Simulation summary

r2SCAN+rVV10 with HSE06 band edges predicts that NiS(02-21) (R3m)/SiGe(110) (F-43m) (remark: this method failed a lab check: a barrier's change between two metals on one substrate) has an n-type barrier height of 0.854 eV and a p-type barrier height of 0.154 eV.

r2SCAN+rVV10 predicts that RbBa4Sb3O (space group I4/mcm) (at 600 K) has a cubic-to-harmonic force ratio in percent at classical thermal displacements of 30, a four-phonon scattering as a percentage of all scattering of heat-carrying phonons of 19 and a 100 × κC/(κP + κC) of 23.

r²SCAN predicts that LiSnS2 (space group R-3m) has a modulus of elasticity in shear of 32 GPa and a Young's modulus (Y) of 79 GPa.

r²SCAN gives CaAgP3O9 (space group #2) an electron effective mass mn* (density of states) of 0.62 m_0, a 300 K effective density of conduction-band states NC of 1.2e+19 cm⁻³, a CB1–CB2 separation of 2.10 eV, a mh of 9.0 m_0, a density of states effective mass of holes of 7.1 m_0 and a valence-band effective DOS at room temperature of 4.7e+20 cm⁻³.

r²SCAN gives Sr2CdZrS5 (space group #36) an average volume per atom of 24.1 Å3/atom.

HSE06 predicts that a (110) film of WIr (about 8 Å thick ({100} on the underlying cubic axes), with Pt for the outermost Ir) has a work function of 4.75 eV.

r²SCAN gives ScTaCoRu (space group #99) an electric field gradient (EFG) Vzz at ruthenium nuclei of 1.62 ×10²¹ V/m², a ηQ(Ru) of 0.00, a Ru NQCC (absolute value) of 18.0 MHz and a highest nuclear quadrupole resonance frequency of ruthenium of 5.39 MHz.

r²SCAN predicts that Ba3PtAu2 (space group #65) has an average Bader volume per Ba atom of 26.2 Å3, an average Bader volume per Pt atom of 34.1 Å3 and an average Bader volume per Au atom of 34.5 Å3.

r²SCAN gives a Bi2Mg4O9(10-10) slab (space group #165) a surface energy γ of 1.36 J m⁻².

r2SCAN+U gives Ba5Pu2O12 (space group #2) a formation energy of -2.81 eV atom⁻¹.

HSE06 gives a neutral arsenic vacancy defect (Vac_As) in YAsTe (space group #129) (periodic cell with 48 atoms) a D(E) averaged from about 0.4 eV below to about 0.4 eV above EF of 0.284 states/eV per atom.

r2SCAN+rVV10 gives AgNTe2 (space group Cmmm) a density of states at the Fermi energy of 0.32 per eV per atom.

r2SCAN with HSE06 band edges gives a tin vacancy defect (Vac_Sn) in half-Heusler ZrNiSn (remark: further charges may be stable) an unpaired-electron count n_unp at a net charge of +2 of 0.00 and an unpaired-electron count n_unp at a net charge of +1 of 1.

r²SCAN predicts that Y2CuAu4Al3 (space group P-4m2) has an interband contribution to ε2 at 3 eV of 9.0 and an interband contribution to ε2 at 5 eV of 7.2.

PBEsol gives LaLu2Zn (space group P4mm) (on the lattice of LaSc2Zn) an in-plane ρ0 × λ (⊥ c) of 12.14 10⁻¹⁶ Ω m² and an out-of-plane (c-axis) ρλ product of 26.36 10⁻¹⁶ Ω m².

r2SCAN+rVV10 gives ordered SnTe0.25S0.75 (space group #6) a formation energy of -0.43 eV atom⁻¹.